Y8O in P-3m1, no spin by r2SCAN -> density 4.60 g/cm³, cohesive energy 4.62 eV/atom, states at Fermi level 1.604 per eV per atom
NiCaAs2 in Cmcm by r2SCAN -> density 5.51 g/cm³, energy above competing phases 38 meV/atom, states at Fermi level 0.36 per eV per atom
SnIn3 in C2/m by r2SCAN -> density 7.23 g/cm³, cohesive energy 2.55 eV/atom, states at Fermi level 0.45 per eV per atom
NiSrO2 in Pmmn by r2SCAN+U -> density 5.63 g/cm³
ScAlO3 perovskite in Pnma by r2SCAN -> density 4.29 g/cm³, energy above competing phases 15 meV/atom, cohesive energy 6.80 eV/atom [experimental value: density 4.28 g/cm³ (perovskite)]
Ac3Ca in P63/mmc by r2SCAN -> density 6.61 g/cm³, cohesive energy 3.13 eV/atom
ZnBaOTe in P3m1 by r2SCAN -> density 5.60 g/cm³, energy above competing phases 51 meV/atom, cohesive energy 3.98 eV/atom
Ca6Pd5 in Immm by r2SCAN -> density 4.95 g/cm³, energy above competing phases 28 meV/atom, cohesive energy 3.62 eV/atom, states at Fermi level 0.36 per eV per atom
Zr2H3S2 in R3m by r2SCAN -> density 4.90 g/cm³, energy above competing phases 60 meV/atom, cohesive energy 4.55 eV/atom, states at Fermi level 0.53 per eV per atom
GaBe2AgS4 in I-42m by r2SCAN -> density 3.79 g/cm³, energy above competing phases 75 meV/atom, cohesive energy 3.99 eV/atom
amorphous Co51Cr34B15 by r2SCAN (remark: a learned potential made the glass) -> density 7.65 g/cm³
ZnAu2Hf4 in I4/mmm by r2SCAN -> density 14.33 g/cm³, energy above competing phases 45 meV/atom, cohesive energy 5.25 eV/atom, states at Fermi level 0.67 per eV per atom